PdAgAuBi (space group F-43m), 197Au Mössbauer spectrum by r²SCAN => quadrupole splitting (QS) at the Au site 0.00 mm/s
LaPtAuIn (space group F4̄3m), Au-197 Mossbauer data by r²SCAN => quadrupole splitting (QS) at the Au site 0.00 mm/s
Ba₂IrAuZn₆ (space group Fm3̄m), Au-197 Mossbauer data by r²SCAN => quadrupole splitting (QS) at the Au site 0.00 mm/s